Calculated properties

With r²SCAN, we obtain for CaSiAs2 (I-42d) a pressure coefficient of the band gap dE_g/dP of -68.1 meV/GPa, a calculated band-gap deformation potential dE_g/d ln V of 2.85 eV and a bulk modulus of elasticity of 41.9 GPa. With r²SCAN, we obtain for O<sub>3</sub>PbRb<sub>2</sub> (Pnma, orthorhombic) a pressure coefficient of the band gap dE_g/dP of 50.2 meV/GPa, a calculated band-gap deformation potential dE_g/d ln V of -2.16 eV, a calculated hydrostatic deformation potential of the lowest direct gap (dE/d ln V) of -2.22 eV and a bulk modulus of elasticity of 43.0 GPa. With r²SCAN, we obtain for F<sub>5</sub>KNaNbO (P4/nmm, tetragonal) a pressure coefficient of the band gap dE_g/dP of 7.8 meV/GPa, a calculated band-gap deformation potential dE_g/d ln V of -0.27 eV, a calculated hydrostatic deformation potential of the lowest direct gap (dE/d ln V) of -0.36 eV and a bulk modulus of elasticity of 34.8 GPa. Calculations on MnGa2TeSe3 (P1) with r2SCAN+rVV10 yield a pressure coefficient of the band gap dE_g/dP of -46.1 meV/GPa, a calculated band-gap deformation potential dE_g/d ln V of 1.78 eV, a logarithmic volume derivative of the magnetic moment of 0.07 and a bulk modulus of elasticity of 38.7 GPa.